HoVO4 (I41/amd), (101) surface, ending in Ho over 2 O, from the bulk band edges by HSE06 (remark: 4f levels left out) -> surface electron affinity 2.33 eV
stannic selenite (Sn(SeO$_3$)$_2$) (P2$_1$/c), (011) facet, terminated by O over Se and O, from the bulk band edges by r2SCAN -> surface electron affinity 4.18 eV
rubidium dihydrogen phosphite (RbH$_2$PO$_3$) (P2$_1$/c), (010) facet, terminated by half a layer of H over O (out of H$_2$O), RbO, P, O, 2 H (out of H$_2$O), O, half a layer of H and RbO, from the bulk band edges by HSE06 -> surface electron affinity -0.95 eV
AgP$_2$BiSe$_6$, nanosheet by revTPSS (remark: doubtful) -> electron affinity 4.13 eV
Ba$_2$PdPH (P2$_1$/m), (010) facet, 8.8 Å film by PBEsol -> surface electron affinity 1.74 eV
alpha-NaFeO2-type KCeS$_2$, (10$\bar{1}$4) facet, terminated by S over KCe, from the bulk band edges by r²SCAN+rVV10 -> surface electron affinity 2.28 eV
CaCu$_2$O$_4$ (I4$_1$/a), (110) facet, terminated by half a layer of Ca over O, from the bulk band edges by HSE06 -> surface electron affinity 4.61 eV
Mg$_2$Ga$_2$S$_5$, nanosheet, two layers, parallel, S over Ga by HSE06+D3 -> electron affinity 3.61 eV